Simulation summary

MnCoS₂ (P3̄m1, trigonal) was studied in DFT-PBE (remark: other calculations of this phase find no net moment), where its total spin moment equals 2.28 μB/formula unit.